First-principles data

rhombohedral Sc6PtO12 (space group R-3, #148) was studied in r2SCAN meta-GGA, where its unit-cell volume (hexagonal axes, 57 atoms) equals 646.4 Å³.

Within r2SCAN meta-GGA, monoclinic Pd7Ti3 (space group C2/m, #12) is found to have a unit-cell volume (20 atoms) of 298.4 Å³.

trigonal Zn4CuPS3 (space group P3m1, #156) was studied in r2SCAN meta-GGA, where its unit-cell volume equals 167.3 Å³ and its number of formula units Z equals 1.

Within r2SCAN meta-GGA, Cs2GeSi (space group C2) is found to have a unit-cell volume of 1292 Å³, a number of atoms in the cell of 32 and a volume per atom of 40.36 Å³.

Within r2SCAN meta-GGA, hexagonal GaRhZr (space group P-62m, #189) is found to have a unit-cell volume of 152.0 Å³, a number of formula units Z of 3 and a volume per atom of 16.89 Å³.

Within AM05, tetragonal NiNa2O2 (space group I4/mmm, #139) is found to have a unit-cell volume of 190.3 Å³, a number of formula units Z of 2 and a volume per atom of 19.03 Å³.

rhombohedral Ga2CaSb2 (space group R-3m, #166) was studied in r2SCAN+rVV10, where its unit-cell volume (hexagonal axes, 15 atoms) equals 412.5 Å³.

rhombohedral TiFe2BaO6 (space group R3, #146) was studied in rigid-ion Morse (force field), where its unit-cell volume (hexagonal axes) equals 356.1 Å³ and its number of formula units Z equals 3.

tetragonal Sn2AlAu9 (space group P4/mmm, #123) was studied in r2SCAN meta-GGA, where its unit-cell volume (Z = 1) equals 220.1 Å³.

Within rev-vdW-DF2, monoclinic ZnCd5Se4Te2 (space group Cm, #8) is found to have a unit-cell volume of 738.8 Å³, a number of formula units Z of 2 and a volume per atom of 30.78 Å³.

Within PET-MAD-S 1.6 (machine-learned potential), Ta4Mo3 (space group P6/mmm) is found to have a unit-cell volume (7 atoms) of 120.4 Å³ and a volume per atom of 17.20 Å³.

cubic AuFeV6 (space group Pm-3, #200) was studied in DFT (PBE), where its unit-cell volume (Z = 1) equals 108.0 Å³.

monoclinic Mo3Ta2ZrC6 (space group P2/m, #10) was studied in MACE-MPA-0 (machine-learned potential), where its unit-cell volume (Z = 1) equals 133.5 Å³.

Within r2SCAN+rVV10, orthorhombic ZnLa2Te (space group Cmcm, #63) is found to have a unit-cell volume (Z = 4) of 498.1 Å³ and a volume per atom of 31.13 Å³.

triclinic ZrAg2Ge2O7 (space group P-1, #2) was studied in r2SCAN meta-GGA, where its unit-cell volume equals 330.2 Å³ and its number of atoms in the cell equals 24.

monoclinic ZnLiPd2Pt4Mg8 (space group P2/m, #10) was studied in PET-MAD-S 1.6 (machine-learned potential), where its unit-cell volume equals 253.1 Å³, its number of atoms in the cell equals 16 and its volume per atom equals 15.82 Å³.

body-centered cubic Rb was studied in DFT (PBE), where its unit-cell volume (2 atoms) equals 182.4 Å³ and its volume per atom equals 91.21 Å³.

Within r2SCAN meta-GGA, triclinic Si3As4O12 (space group P1, #1) is found to have a unit-cell volume of 283.5 Å³ and a number of atoms in the cell of 19.

Within r2SCAN meta-GGA, hexagonal GaIr4Pr (space group P-6m2, #187) is found to have a unit-cell volume (6 atoms) of 105.6 Å³.

Within r2SCAN meta-GGA, Ti3CP (space group Cmcm) is found to have a unit-cell volume of 260.8 Å³, a number of atoms in the cell of 20 and a volume per atom of 13.04 Å³.

Within PBE+D3(BJ), tetragonal CuAl3 (space group I4/mmm, #139) is found to have a unit-cell volume (Z = 2) of 116.1 Å³.

tetragonal ZnSrBa (space group P4/nmm, #129) was studied in r2SCAN+rVV10, where its unit-cell volume (6 atoms) equals 236.1 Å³.

monoclinic Na3BS3 (space group C2/c, #15) was studied in DFT (PBE), where its unit-cell volume equals 598.9 Å³ and its number of formula units Z equals 4.

Within r2SCAN meta-GGA, La5RhSn4 (space group Cmcm) is found to have a unit-cell volume (40 atoms) of 1229 Å³.